Calculated properties

Calculations on IrLi12Pa3Se16 (space group P1, No. 1) with r2SCAN yield a unit cell volume (32 atoms) of 686.4 Å³.
With r2SCAN, we obtain for B6CaHfO18Sr6 (space group R-3, No. 148) a unit cell volume (hexagonal axes) of 1220 Å³ and a number of formula units Z of 3.
Calculations on PbSe5Sn4 (space group I4/mmm, No. 139) with optB86b-vdW yield a unit cell volume of 549.4 Å³ and a number of formula units Z of 2.
Calculations on RuNiPt4 (space group Amm2) with SevenNet-0 (machine-learned potential) yield a volume of the unit cell of 175.2 Å³ and a number of formula units Z of 2.